Calculated properties

[r2SCAN with HSE06 band edges] ZrHf3O8 in P-1, N atom occupying an O lattice site, 2i Wyckoff site with reduced coordinates (0.05, 0.48, 0.62) (remark: further charges may be stable): zero-phonon line (ZPL) for electron capture at q = 0 = 4.02 eV, lattice relaxation energy for electron capture by the 0 charge state = 1.24 eV, mean energy of the phonons coupled to electron capture by a center of charge 0 = 54 meV, Huang–Rhys factor S (lower bound, electron capture, q = 0) = 23.1, vertical emission energy for radiative electron capture by the 0 state = 2.78 eV
[r2SCAN+rVV10 with HSE06 band edges] Al2TeSe2 in I41md, Si on Al's site (remark: further charges may be stable): ZPL for capture of a valence-band hole (initial charge state -1) = 1.84 eV, reorganization energy for hole capture by the q = -1 defect = 1.00 eV, average vibrational quantum for hole capture by a center of charge -1 = 15 meV, Huang–Rhys factor (lower bound) for hole capture in the -1 charge state = 64.6, classical activation energy for non-radiative capture of a hole by the defect with charge -1 = 0.18 eV, emission maximum assuming radiative hole capture by a center of charge -1 = 0.84 eV
[r2SCAN with HSE06 band edges] HfO2 in Pca21, Si interstitial: ZPL for capture of a valence-band hole (initial charge state 0) = 4.08 eV, average vibrational quantum for hole capture by a center of charge 0 = 52 meV, emission maximum assuming radiative hole capture by a center of charge 0 = 2.75 eV, emission linewidth at 300 K for hole capture by the 0 charge state = 0.71 eV
[r2SCAN with HSE06 band edges] Ca5P8 in C2/m, C atom occupying a P lattice site, 4i Wyckoff site with reduced coordinates (0.45, 0, 0.34) (remark: further charges may be stable): zero-phonon line (ZPL) for electron capture at q = 0 = 1.12 eV, lattice relaxation energy for electron capture by the 0 charge state = 0.57 eV, mean energy of the phonons coupled to electron capture by a center of charge 0 = 32 meV, Huang–Rhys factor S (lower bound, electron capture, q = 0) = 17.8, classical activation energy for non-radiative electron capture by a centre of charge 0 = 0.13 eV, vertical emission energy for radiative electron capture by the 0 state = 0.55 eV
[r2SCAN with HSE06 band edges] Bi2P4O13 in C2/c, N atom occupying an O lattice site, reduced coordinates (0, 0.27, 0.25), position 4e: zero-phonon line (ZPL) for electron capture at q = 0 = 4.38 eV, lattice relaxation energy for electron capture by the 0 charge state = 1.54 eV, mean energy of the phonons coupled to electron capture by a center of charge 0 = 92 meV, Huang–Rhys factor S (lower bound, electron capture, q = 0) = 16.7, classical activation energy for non-radiative electron capture by a centre of charge 0 = 1.31 eV, vertical emission energy for radiative electron capture by the 0 state = 2.84 eV
[r2SCAN with HSE06 band edges] TiO2(B), Ni atom occupying a Ti lattice site, 4i Wyckoff site with reduced coordinates (0.1, 0, 0.21): zero-phonon line (ZPL) for electron capture at q = -1 = 2.29 eV, lattice relaxation energy for electron capture by the -1 charge state = 0.87 eV, mean energy of the phonons coupled to electron capture by a center of charge -1 = 80 meV, Huang–Rhys factor S (lower bound, electron capture, q = -1) = 10.8, classical activation energy for non-radiative electron capture by a centre of charge -1 = 0.58 eV, vertical emission energy for radiative electron capture by the -1 state = 1.42 eV
[r2SCAN with HSE06 band edges] NbLaBa2O6 in C2/m, F atom occupying an O lattice site, 4i Wyckoff site with reduced coordinates (0.27, 0, 0.2) (remark: further charges may be stable): ZPL for capture of a valence-band hole (initial charge state 0) = 4.22 eV, reorganization energy for hole capture by the q = 0 defect = 0.88 eV, average vibrational quantum for hole capture by a center of charge 0 = 81 meV, Huang–Rhys factor (lower bound) for hole capture in the 0 charge state = 11.0, classical activation energy for non-radiative capture of a hole by the defect with charge 0 = 3.14 eV, emission maximum assuming radiative hole capture by a center of charge 0 = 3.33 eV
[r2SCAN with HSE06 band edges] Al3GaO6 in P-1, N atom occupying an O lattice site, 2i Wyckoff site with reduced coordinates (0.26, 0.51, 0.0): ZPL for capture of a valence-band hole (initial charge state -1) = 3.30 eV, reorganization energy for hole capture by the q = -1 defect = 1.15 eV, average vibrational quantum for hole capture by a center of charge -1 = 76 meV, Huang–Rhys factor (lower bound) for hole capture in the -1 charge state = 15.1, classical activation energy for non-radiative capture of a hole by the defect with charge -1 = 1.01 eV, emission maximum assuming radiative hole capture by a center of charge -1 = 2.15 eV
[r2SCAN with HSE06 band edges] CeSiO4 in I41/amd, Pr on Ce's site (remark: further charges may be stable): zero-phonon line (ZPL) for electron capture at q = 0 = 2.73 eV, lattice relaxation energy for electron capture by the 0 charge state = 0.72 eV, mean energy of the phonons coupled to electron capture by a center of charge 0 = 63 meV, Huang–Rhys factor S (lower bound, electron capture, q = 0) = 11.5, classical activation energy for non-radiative electron capture by a centre of charge 0 = 1.40 eV, vertical emission energy for radiative electron capture by the 0 state = 2.01 eV
[r2SCAN+rVV10 with HSE06 band edges] Cd3Mg2TeS4 in I-4m2, vacancy on the Cd sublattice, reduced coordinates (0, 0, 0.19), position 4e (remark: further charges may be stable): zero-phonon line (ZPL) for electron capture at q = -1 = 0.50 eV, lattice relaxation energy for electron capture by the -1 charge state = 0.31 eV, mean energy of the phonons coupled to electron capture by a center of charge -1 = 23 meV, Huang–Rhys factor S (lower bound, electron capture, q = -1) = 13.7, classical activation energy for non-radiative electron capture by a centre of charge -1 = 0.03 eV
[r2SCAN with HSE06 band edges] 3C-SiC, Ru atom occupying a C lattice site (remark: further charges may be stable): zero-phonon line (ZPL) for electron capture at q = +2 = 1.46 eV, lattice relaxation energy for electron capture by the +2 charge state = 0.38 eV, mean energy of the phonons coupled to electron capture by a center of charge +2 = 66 meV, Huang–Rhys factor S (lower bound, electron capture, q = +2) = 5.7, classical activation energy for non-radiative electron capture by a centre of charge +2 = 0.78 eV
[r2SCAN with HSE06 band edges] BiAgF4 in P4/mmm, vanadium atom occupying a Bi lattice site (remark: further charges may be stable): ZPL for capture of a valence-band hole (initial charge state 0) = 1.97 eV, classical activation energy for non-radiative capture of a hole by the defect with charge 0 = 0.12 eV
[r2SCAN with HSE06 band edges] Ba4B2ON4 in Cmce, K atom occupying a Ba lattice site, Wyckoff position 8f (0, 0.19, 0.31) (remark: further charges may be stable): zero-phonon line (ZPL) for electron capture at q = 0 = 3.44 eV, lattice relaxation energy for electron capture by the 0 charge state = 0.57 eV, mean energy of the phonons coupled to electron capture by a center of charge 0 = 44 meV, Huang–Rhys factor S (lower bound, electron capture, q = 0) = 13.2, classical activation energy for non-radiative electron capture by a centre of charge 0 = 3.57 eV, vertical emission energy for radiative electron capture by the 0 state = 2.87 eV
[r2SCAN with HSE06 band edges] YSeO3F in P21/m, Cr atom occupying an Y lattice site: ZPL for capture of a valence-band hole (initial charge state -1) = 3.84 eV, reorganization energy for hole capture by the q = -1 defect = 1.40 eV, average vibrational quantum for hole capture by a center of charge -1 = 54 meV, Huang–Rhys factor (lower bound) for hole capture in the -1 charge state = 25.7, classical activation energy for non-radiative capture of a hole by the defect with charge -1 = 1.07 eV, emission maximum assuming radiative hole capture by a center of charge -1 = 2.45 eV
[r2SCAN with HSE06 band edges] LaHPo in P-6m2, interstitial Po (remark: further charges may be stable): zero-phonon line (ZPL) for electron capture at q = +1 = 1.15 eV, lattice relaxation energy for electron capture by the +1 charge state = 0.50 eV, vertical emission energy for radiative electron capture by the +1 state = 0.65 eV, emission FWHM at 300 K for electron capture in charge state +1 = 0.38 eV
[r2SCAN+rVV10 with HSE06 band edges] WMoS4 in Cmm2, interstitial Mo: ZPL for capture of a valence-band hole (initial charge state 0) = 0.86 eV, reorganization energy for hole capture by the q = 0 defect = 0.12 eV, average vibrational quantum for hole capture by a center of charge 0 = 30 meV, Huang–Rhys factor (lower bound) for hole capture in the 0 charge state = 4.0, classical activation energy for non-radiative capture of a hole by the defect with charge 0 = 1.17 eV, emission maximum assuming radiative hole capture by a center of charge 0 = 0.74 eV
[r2SCAN with HSE06 band edges] CaSnF6 in R-3, F vacancy: ZPL for capture of a valence-band hole (initial charge state 0) = 5.43 eV, reorganization energy for hole capture by the q = 0 defect = 2.41 eV, average vibrational quantum for hole capture by a center of charge 0 = 43 meV, Huang–Rhys factor (lower bound) for hole capture in the 0 charge state = 55.3, classical activation energy for non-radiative capture of a hole by the defect with charge 0 = 0.95 eV, emission maximum assuming radiative hole capture by a center of charge 0 = 3.02 eV
[r2SCAN with HSE06 band edges] Mg2PN3 in Cmc21, vacancy on the Mg sublattice (remark: further charges may be stable): zero-phonon line (ZPL) for electron capture at q = -1 = 3.45 eV, lattice relaxation energy for electron capture by the -1 charge state = 0.96 eV, mean energy of the phonons coupled to electron capture by a center of charge -1 = 81 meV, Huang–Rhys factor S (lower bound, electron capture, q = -1) = 11.9, classical activation energy for non-radiative electron capture by a centre of charge -1 = 1.60 eV, vertical emission energy for radiative electron capture by the -1 state = 2.48 eV
[r2SCAN+rVV10 with HSE06 band edges] PtS2 in R-3m, As atom occupying a S lattice site (remark: further charges may be stable): zero-phonon line (ZPL) for electron capture at q = 0 = 1.20 eV, lattice relaxation energy for electron capture by the 0 charge state = 0.11 eV, mean energy of the phonons coupled to electron capture by a center of charge 0 = 22 meV, Huang–Rhys factor S (lower bound, electron capture, q = 0) = 4.9, classical activation energy for non-radiative electron capture by a centre of charge 0 = 2.73 eV, vertical emission energy for radiative electron capture by the 0 state = 1.09 eV
[r2SCAN+rVV10 with HSE06 band edges] trigonal Se in P3121, Br on Se's site: ZPL for capture of a valence-band hole (initial charge state -1) = 0.81 eV, reorganization energy for hole capture by the q = -1 defect = 0.35 eV, average vibrational quantum for hole capture by a center of charge -1 = 9 meV, classical activation energy for non-radiative capture of a hole by the defect with charge -1 = 0.15 eV, emission maximum assuming radiative hole capture by a center of charge -1 = 0.46 eV, emission linewidth at 300 K for hole capture by the -1 charge state = 0.32 eV
[DFT-HSE06] 2H-MoS2 in P63/mmc, F atom occupying a S lattice site (remark: The perfect crystal gains by a distortion that a defect or a carrier set off in another calculation, so it is probably unstable at 0 K, and these numbers are for the undistorted form): zero-phonon line (ZPL) for electron capture at q = +1 = 0.82 eV, lattice relaxation energy for electron capture by the +1 charge state = 0.36 eV, mean energy of the phonons coupled to electron capture by a center of charge +1 = 23 meV, Huang–Rhys factor S (lower bound, electron capture, q = +1) = 15.3, classical activation energy for non-radiative electron capture by a centre of charge +1 = 0.15 eV, vertical emission energy for radiative electron capture by the +1 state = 0.46 eV
[r2SCAN with HSE06 band edges] scheelite LuNbO4 in I41/a, W on Nb's site (remark: further charges may be stable): ZPL for capture of a valence-band hole (initial charge state 0) = 3.98 eV
[r2SCAN with HSE06 band edges] Al4SiO8 in C2/m, P atom occupying a Si lattice site: ZPL for capture of a valence-band hole (initial charge state 0) = 4.87 eV, reorganization energy for hole capture by the q = 0 defect = 2.36 eV, average vibrational quantum for hole capture by a center of charge 0 = 69 meV, Huang–Rhys factor (lower bound) for hole capture in the 0 charge state = 34.3, classical activation energy for non-radiative capture of a hole by the defect with charge 0 = 0.66 eV, emission maximum assuming radiative hole capture by a center of charge 0 = 2.50 eV
[r2SCAN with HSE06 band edges] Sc3InS6 in R3, In on Sc's site, site 3a at 0 0 0 (remark: further charges may be stable): zero-phonon line (ZPL) for electron capture at q = +4 = 1.85 eV, lattice relaxation energy for electron capture by the +4 charge state = 1.06 eV, mean energy of the phonons coupled to electron capture by a center of charge +4 = 18 meV, Huang–Rhys factor S (lower bound, electron capture, q = +4) = 57.9, classical activation energy for non-radiative electron capture by a centre of charge +4 = 0.14 eV, vertical emission energy for radiative electron capture by the +4 state = 0.78 eV
[r2SCAN+rVV10 with HSE06 band edges] AlSr3As3 in Cmce, vacancy on the Sr sublattice, Wyckoff position 8f (0, 0.17, 0.15) (remark: further charges may be stable): zero-phonon line (ZPL) for electron capture at q = -1 = 0.98 eV, lattice relaxation energy for electron capture by the -1 charge state = 0.29 eV, mean energy of the phonons coupled to electron capture by a center of charge -1 = 22 meV, Huang–Rhys factor S (lower bound, electron capture, q = -1) = 13.1, classical activation energy for non-radiative electron capture by a centre of charge -1 = 0.40 eV, vertical emission energy for radiative electron capture by the -1 state = 0.69 eV
[r2SCAN with HSE06 band edges] Ag3P11 in Cm, Se atom occupying a P lattice site, Wyckoff position 2a (0.81, 0, 0.04): ZPL for capture of a valence-band hole (initial charge state 0) = 0.91 eV, reorganization energy for hole capture by the q = 0 defect = 0.47 eV, average vibrational quantum for hole capture by a center of charge 0 = 20 meV, Huang–Rhys factor (lower bound) for hole capture in the 0 charge state = 23.1, classical activation energy for non-radiative capture of a hole by the defect with charge 0 = 0.11 eV, emission maximum assuming radiative hole capture by a center of charge 0 = 0.45 eV
[r2SCAN with HSE06 band edges] HfLi2O3 in C2/c, Hf-on-Li antisite defect, reduced coordinates (0, 0.24, 0.25), position 4e (remark: further charges may be stable): ZPL for capture of a valence-band hole (initial charge state +1) = 4.90 eV, reorganization energy for hole capture by the q = +1 defect = 0.87 eV, average vibrational quantum for hole capture by a center of charge +1 = 64 meV, Huang–Rhys factor (lower bound) for hole capture in the +1 charge state = 13.6, classical activation energy for non-radiative capture of a hole by the defect with charge +1 = 4.67 eV, emission maximum assuming radiative hole capture by a center of charge +1 = 4.03 eV
[r2SCAN+rVV10 with HSE06 band edges] Cd3HgSe4 in P-43m, Se interstitial: zero-phonon line (ZPL) for electron capture at q = +1 = 0.76 eV, lattice relaxation energy for electron capture by the +1 charge state = 0.26 eV, mean energy of the phonons coupled to electron capture by a center of charge +1 = 20 meV, Huang–Rhys factor S (lower bound, electron capture, q = +1) = 13.2, classical activation energy for non-radiative electron capture by a centre of charge +1 = 0.23 eV, vertical emission energy for radiative electron capture by the +1 state = 0.49 eV
[r2SCAN+rVV10 with HSE06 band edges] CdSe in P63mc, Se interstitial: zero-phonon line (ZPL) for electron capture at q = +1 = 1.20 eV, lattice relaxation energy for electron capture by the +1 charge state = 0.28 eV, mean energy of the phonons coupled to electron capture by a center of charge +1 = 20 meV, Huang–Rhys factor S (lower bound, electron capture, q = +1) = 14.0, classical activation energy for non-radiative electron capture by a centre of charge +1 = 0.76 eV, vertical emission energy for radiative electron capture by the +1 state = 0.92 eV
[r2SCAN+rVV10 with HSE06 band edges] hexagonal BN, vacancy on the B sublattice: zero-phonon line (ZPL) for electron capture at q = 0 = 3.94 eV, lattice relaxation energy for electron capture by the 0 charge state = 0.39 eV, mean energy of the phonons coupled to electron capture by a center of charge 0 = 128 meV, Huang–Rhys factor S (lower bound, electron capture, q = 0) = 3.0, classical activation energy for non-radiative electron capture by a centre of charge 0 = 8.16 eV, vertical emission energy for radiative electron capture by the 0 state = 3.55 eV
[r2SCAN with HSE06 band edges] SrGeO3 in P-1, Al atom occupying a Ge lattice site, 2i Wyckoff site with reduced coordinates (0.24, 0.2, 0.86): zero-phonon line (ZPL) for electron capture at q = 0 = 3.72 eV, lattice relaxation energy for electron capture by the 0 charge state = 1.37 eV, mean energy of the phonons coupled to electron capture by a center of charge 0 = 54 meV, Huang–Rhys factor S (lower bound, electron capture, q = 0) = 25.2, classical activation energy for non-radiative electron capture by a centre of charge 0 = 1.01 eV, vertical emission energy for radiative electron capture by the 0 state = 2.35 eV
[DD-RSH-CAM] SnZn2O4 in P4122, Li atom occupying a Zn lattice site, Wyckoff position 4a (0, 0.22, 0): zero-phonon line (ZPL) for electron capture at q = 0 = 2.87 eV, lattice relaxation energy for electron capture by the 0 charge state = 1.47 eV, mean energy of the phonons coupled to electron capture by a center of charge 0 = 50 meV, Huang–Rhys factor S (lower bound, electron capture, q = 0) = 29.7, classical activation energy for non-radiative electron capture by a centre of charge 0 = 0.33 eV, vertical emission energy for radiative electron capture by the 0 state = 1.40 eV